KNi2In9 (P6/mmm) was studied in r2SCAN, where its N(EF) equals 0.30 per eV per atom.